1. rhombohedral Cd₃Hg₂STe₄ [R3m]: HSE06 unit cell volume (hexagonal axes) 998.8 Å³, number of formula units Z 3
2. tetragonal ZrCo₂Ge₂ [I4/mmm]: r2SCAN unit cell volume 144.7 Å³, number of formula units Z 2
3. cubic sodium tantalate: r2SCAN unit cell volume (Z = 1) 61.58 Å³
4. Hf2W [C2/m]: HSE06 unit cell volume 241.2 Å³, number of formula units Z 4
5. monoclinic Co₂Pt₂GeSi₃ [Pm]: RPBE unit cell volume 113.3 Å³, number of atoms in the cell 8
6. rhombohedral BiNbS₂ [R3m]: PBEsol unit cell volume (hexagonal axes) 511.2 Å³, number of formula units Z 6, volume per atom 21.30 Å³
7. AgCd2GaS4 [Pmn21]: PET-MAD-S 1.6 (machine-learned potential) unit cell volume (16 atoms) 375.0 Å³
8. hexagonal CaCuPH [P6₃mc]: MS0 unit cell volume (8 atoms) 126.1 Å³
9. monoclinic C₁₀H₁₂N₂O₅ [P2₁]: r²SCAN+rVV10 unit cell volume (Z = 2) 491.8 Å³
10. Ni2AuAl5 [P2]: PBEsol unit cell volume 111.6 Å³, number of formula units Z 1
11. tetragonal ScB₃N₄ [P4̄m2]: optB86b-vdW unit cell volume 60.96 Å³, number of formula units Z 1
12. PuNi3-type PrNi₃: r2SCAN unit cell volume (hexagonal axes, 36 atoms) 539.3 Å³
13. ReCo2Si7 [Cmcm]: PBE unit cell volume (Z = 4) 540.8 Å³, volume per atom 13.52 Å³
14. tetragonal Cu₂ZnGeTe₄ [I4̄]: PBEsol unit cell volume (16 atoms) 427.2 Å³, volume per atom 26.70 Å³
15. trigonal ordered Hg₀.₅Zn₀.₅Se [P3m1]: Stillinger-Weber (force field) unit cell volume 101.1 Å³, number of atoms in the cell 4
16. tetragonal BaHfZn₂ [P4/mmm]: PBE unit cell volume 97.65 Å³, number of formula units Z 1
17. rhombohedral HgSnF₆ [R3̄]: r2SCAN unit cell volume (hexagonal axes, Z = 3) 365.0 Å³
18. rhombohedral RuCoNi₂Si₈ [R3m]: PBEsol unit cell volume (hexagonal axes) 477.6 Å³, number of formula units Z 3
19. tetragonal Li₂NbSe₂ [P4̄m2]: SevenNet-0 (machine-learned potential) unit cell volume (5 atoms) 107.9 Å³, volume per atom 21.58 Å³
20. orthorhombic C₅H₃Cl₂N [Fmm2]: BEEF-vdW unit cell volume 673.2 Å³, number of formula units Z 4
21. MgCaScIn [F-43m]: AM05 unit cell volume (16 atoms) 395.3 Å³
22. PbGe4Se3Te2 [R3m]: LDA unit cell volume (hexagonal axes) 723.8 Å³, number of formula units Z 3
23. monoclinic CoRh₆Pt₂ [C2/m]: r2SCAN unit cell volume 249.5 Å³, number of formula units Z 2
24. monoclinic Rb₂AuLiSe₂ [C2/m]: WC unit cell volume 412.3 Å³, number of atoms in the cell 12
25. orthorhombic AuSi₆F₅ [Cmcm]: PET-MAD-S 1.6+D3(BJ) (machine-learned potential) unit cell volume (Z = 4) 1026 Å³
26. trigonal Pb₃S₂Te [P3̄m1]: PBEsol unit cell volume (Z = 1) 168.6 Å³, volume per atom 28.09 Å³
27. hexagonal Zr₃IrRhNiAl₃ [P6̄]: WC unit cell volume 148.7 Å³, number of formula units Z 1
28. hexagonal molybdenum trioxide [P6₃cm]: r2SCAN unit cell volume 366.5 Å³, number of atoms in the cell 24
29. orthorhombic Mo₅Ir [Cmmm]: HSE06 unit cell volume (Z = 2) 183.1 Å³
30. tetragonal Ca₃AgIn₂ [P4/mmm]: r²SCAN+D3(BJ)-ATM unit cell volume 160.4 Å³, number of atoms in the cell 6
31. perovskite YRuO₃: HSE06 unit cell volume (20 atoms) 227.5 Å³
32. La3Pt3InGaSn [Pm]: r²SCAN+SOC unit cell volume (Z = 1) 208.0 Å³